crystal & space group & functional & result \\
\hline
Cu5O2(SeO3)2Cl2 & P21/c & DFT (r2SCAN) & distance to the next valence band of its spin 0.00 eV \\
KZnMnCl5 & C2/c & r²SCAN+U+rVV10 & distance to the next valence band of its spin 0.00 eV \\
NiKBr$_{3}$ & P6$_{3}$/mmc, no. 194 & r²SCAN+U+rVV10 & distance to the next valence band of its spin 0.00 eV \\
SrLaMgRuO6 & Pc & DFT (r2SCAN) & distance to the next valence band of its spin 0.00 eV \\
InMnLaSe$_{3}$ & Pnma, no. 62 & r²SCAN+rVV10 & distance to the next valence band of its spin 0.08 eV \\
Tl$_{3}$K$_{6}$Cl$_{14}$ & P3, no. 143 & r²SCAN+rVV10 & distance to the next valence band of its spin 1.84 eV \\
RaPtCm$_{2}$O$_{5}$ & P4/mbm, no. 127 & DFT (r2SCAN) & distance to the next valence band of its spin 0.00 eV \\
CuRbCl$_{2}$F & I4/mcm, no. 140 & DFT (r2SCAN) & distance to the next valence band of its spin 0.48 eV \\
Na$_{2}$MnSiO$_{7}$C & P2$_{1}$/m, no. 11 & r²SCAN+U & distance to the next valence band of its spin 0.07 eV \\
RbNiPO4 & R-3 & r²SCAN+U & distance to the next valence band of its spin 0.03 eV \\
TiULaO$_{6}$ & P$\bar{3}$1c, no. 163 & r²SCAN+U & distance to the next valence band of its spin 0.00 eV; distance to the valence top of the other spin 1.20 eV \\
CrCoKSe$_{3}$ & P2$_{1}$/m, no. 11 & DFT (r2SCAN) & distance to the next valence band of its spin 0.03 eV \\
Sn$_{2}$MnBa$_{3}$O$_{9}$ & P$\bar{3}$m1, no. 164 & r²SCAN+U & distance to the next valence band of its spin 0.00 eV \\
IrPa$_{3}$Cs$_{2}$O$_{12}$ & C2/m, no. 12 & DFT (r2SCAN) & distance to the next valence band of its spin 0.00 eV \\
Ca4Cu5O10 & Cmme & DFT (r2SCAN) & distance to the next valence band of its spin 0.00 eV \\
Co$_{3}$LiNa$_{4}$O$_{8}$ & C2/m, no. 12 & r²SCAN+U & distance to the next valence band of its spin 0.09 eV \\
NbZnF$_{6}$ & P312, no. 149 & DFT (r2SCAN) & distance to the next valence band of its spin 0.00 eV \\
Ru$_{2}$Ba$_{4}$Na$_{2}$O$_{11}$ & Amm2, no. 38 & DFT (r2SCAN) & distance to the next valence band of its spin 0.00 eV \\
PaBaTl$_{2}$Cl$_{8}$ & Pmmm, no. 47 & r²SCAN+rVV10 & distance to the next valence band of its spin 1.41 eV \\
K$_{3}$MnAs$_{2}$O$_{8}$ & C2/m, no. 12 & r²SCAN+U & distance to the next valence band of its spin 0.33 eV \\
OsBaCl$_{6}$ & R$\bar{3}$m, no. 166 & r²SCAN+rVV10 & distance to the next valence band of its spin 0.46 eV \\
Mn$_{2}$Ca$_{3}$Li$_{4}$N$_{6}$ & C2/m, no. 12 & DFT (r2SCAN) & distance to the next valence band of its spin 0.00 eV \\
TlAg2RuCl6 & R-3 & r²SCAN+rVV10 & distance to the next valence band of its spin 0.06 eV \\
NiRbI$_{3}$ & P6$_{3}$/mmc, no. 194 & r²SCAN+U+rVV10 & distance to the next valence band of its spin 0.06 eV \\